Calculated properties

CaPtAgAl<sub>5</sub> (Imm2) was studied in r²SCAN, where its spectral reflectance R(λ) at 450 nm equals 61 %, its spectral reflectance R(λ) at 550 nm equals 59 %, its spectral reflectance R(λ) at 633 nm equals 56 % and its spectral reflectance R(λ) at 650 nm equals 56 %.

Within r²SCAN, LaNiGe (I4<sub>1</sub>md) is found to have a spectral reflectance R(λ) at 450 nm of 40 %, a spectral reflectance R(λ) at 550 nm of 47 %, a spectral reflectance R(λ) at 633 nm of 55 % and a spectral reflectance R(λ) at 650 nm of 57 %.

Within r²SCAN, Ir<sub>2</sub>Al<sub>8</sub>Si (C2/m) is found to have a spectral reflectance R(λ) at 450 nm of 58 %, a spectral reflectance R(λ) at 550 nm of 54 %, a spectral reflectance R(λ) at 633 nm of 51 % and a spectral reflectance R(λ) at 650 nm of 51 %.

Within r²SCAN, YMg<sub>4</sub>Ag<sub>2</sub> (P4<sub>2</sub>/mnm) is found to have a spectral reflectance R(λ) at 450 nm of 65 %, a spectral reflectance R(λ) at 550 nm of 74 %, a spectral reflectance R(λ) at 633 nm of 75 % and a spectral reflectance R(λ) at 650 nm of 74 %.

Mo<sub>2</sub>Co<sub>3</sub>Ga (P6<sub>3</sub>/mmc) was studied in r²SCAN, where its spectral reflectance R(λ) at 450 nm equals 57 %, its spectral reflectance R(λ) at 550 nm equals 60 %, its spectral reflectance R(λ) at 633 nm equals 60 % and its spectral reflectance R(λ) at 650 nm equals 60 %.

NbRhPd2 (P4/mmm) was studied in r²SCAN, where its spectral reflectance R(λ) at 450 nm equals 65 %, its spectral reflectance R(λ) at 550 nm equals 65 %, its spectral reflectance R(λ) at 633 nm equals 64 % and its spectral reflectance R(λ) at 650 nm equals 64 %.

Within r²SCAN, Ti<sub>3</sub>NbC<sub>2</sub> (R-3m) is found to have a spectral reflectance R(λ) at 450 nm of 44 %, a spectral reflectance R(λ) at 550 nm of 49 %, a spectral reflectance R(λ) at 633 nm of 52 % and a spectral reflectance R(λ) at 650 nm of 53 %.

Within r²SCAN, CaCo<sub>2</sub>RhSi<sub>2</sub> (Imma) is found to have a spectral reflectance R(λ) at 450 nm of 44 %, a spectral reflectance R(λ) at 550 nm of 48 %, a spectral reflectance R(λ) at 633 nm of 51 % and a spectral reflectance R(λ) at 650 nm of 52 %.

Within r²SCAN, Hf<sub>4</sub>PdZn (Cmmm) is found to have a spectral reflectance R(λ) at 450 nm of 54 %, a spectral reflectance R(λ) at 550 nm of 52 %, a spectral reflectance R(λ) at 633 nm of 53 % and a spectral reflectance R(λ) at 650 nm of 53 %.

Within r²SCAN, BaAg5In7 (Imm2) is found to have a spectral reflectance R(λ) at 450 nm of 71 %, a spectral reflectance R(λ) at 550 nm of 74 %, a spectral reflectance R(λ) at 633 nm of 75 % and a spectral reflectance R(λ) at 650 nm of 75 %.

Within r²SCAN, Sr<sub>3</sub>Pd<sub>3</sub>Zn<sub>8</sub> (Immm) is found to have a spectral reflectance R(λ) at 450 nm of 57 %, a spectral reflectance R(λ) at 550 nm of 64 %, a spectral reflectance R(λ) at 633 nm of 65 % and a spectral reflectance R(λ) at 650 nm of 66 %.

RhCu<sub>8</sub> (I4/mmm) was studied in r²SCAN, where its spectral reflectance R(λ) at 450 nm equals 59 %, its spectral reflectance R(λ) at 550 nm equals 63 %, its spectral reflectance R(λ) at 633 nm equals 67 % and its spectral reflectance R(λ) at 650 nm equals 68 %.